{"compound": "rock-salt titanium carbide", "space_group": "Fm-3m, cubic", "system": "double counting: fixed, bands: r2scan, kelvin: 600", "method": "r2SCAN+DMFT at 600 K with a fixed double counting", "spectral weight on magnetic ions normalised to the total at the poorer edge of the DMFT energy gap, assigned 0 if there is no gap or a broad band sets it [%]": 0.00}
{"compound": "Si2SeS3", "space_group": "Cm, monoclinic", "system": "F-on-S substitution, on the 2a site, fractional coordinates 0.12, 0, 0.91", "method": "HSE06 hybrid DFT", "(+/0) charge transition level above the VBM [eV]": 1.41, "(+/0) charge transition level below the CBM [eV]": 2.08, "(0/−) charge transition level above the VBM [eV]": 2.39, "(0/−) charge transition level below the CBM [eV]": 1.10}
{"compound": "high-temperature La2WO6", "method": "r2SCAN meta-GGA", "static k value": 22}
{"compound": "Y8IrIn2", "space_group": "C2/m", "method": "r2SCAN meta-GGA", "hyperbolic spectral bandwidth Δ(ħω) [eV]": 0.00, "avg. Im ε_inter for λ from 800 to 2500 nm": 36}
{"compound": "Pd4SnSb3", "space_group": "Imm2, orthorhombic", "method": "r2SCAN meta-GGA", "theoretical density [g cm⁻³]": 9.24, "signed distance to the hull of all other phases (positive above) [meV atom⁻¹]": -3, "cohesive energy E_c [eV/atom]": 3.87, "electronic density of states at the Fermi level N(E_F) [per eV per atom]": 0.36}
{"compound": "Al2HfO5", "space_group": "Cmcm, orthorhombic", "method": "r2SCAN meta-GGA", "energy above the convex hull [meV atom⁻¹]": 96, "cohesive energy E_c [eV/atom]": 6.87, "theoretical density [g cm⁻³]": 5.87, "formation energy with SOC [eV/atom]": -3.396}
{"compound": "Ba2AgF6", "space_group": "Cmce, orthorhombic", "method": "r2SCAN meta-GGA", "average Bader charge of Ag [e]": 1.20, "average Bader charge of Ba [e]": 1.73, "average Bader charge of F [e]": -0.78}
{"compound": "HfZrO4 (HZO)", "space_group": "Pc, monoclinic", "system": "F-Sr pair (F_O–Sr_Hf), alloy in an ordered configuration", "method": "HSE06 hybrid DFT", "remark": "the host may rearrange around F_O–Sr_Hf(+2)", "net spin magnetic moment m_s at defect charge +2 [μ_B]": 1}
{"compound": "10H-silicon carbide", "space_group": "P3m1, trigonal", "method": "r2SCAN meta-GGA", "remark": "signs depend on the cell's orientation", "electronic contribution to the electro-optic coefficient r51 [pm/V]": 0.52, "electronic contribution to the electro-optic coefficient r13 [pm/V]": 0.54, "electronic contribution to the electro-optic coefficient r22 [pm/V]": 0.00}
{"compound": "C7H9AuCl2N", "space_group": "C2/m, monoclinic", "method": "r2SCAN+rVV10", "N-site V_zz [×10²¹ V/m²]": -2.45, "N NQCC (absolute value) [MHz]": 1.21, "highest-frequency N NQR line [MHz]": 1.13}
{"compound": "Pd2Ge", "space_group": "P4/nmm", "method": "r2SCAN meta-GGA", "V/N [Å³/atom]": 15}
{"compound": "K2AgSbS4", "space_group": "Pnn2", "system": "K vacancy, site 2b at 0 0.5 0.34", "method": "r2SCAN+rVV10 with HSE06 band edges", "remark": "further charges may be stable", "free-to-bound emission linewidth at 300 K (electron capture in charge state 0) [eV]": 0.37}